First-principles data

| crystal | space group | functional | remark | result |
|---|---|---|---|---|
| BiAs2S4 | P1 | r2SCAN+rVV10 | no self-trapped carrier was found | hole self-trapping energy 0.00 eV |
| (NH4)3CuAl4(NH3)F16 | P1, no. 1 | r2SCAN+rVV10 | - | hole self-trapping energy 1.59 eV; depth of the hole polaron level 3.53 eV |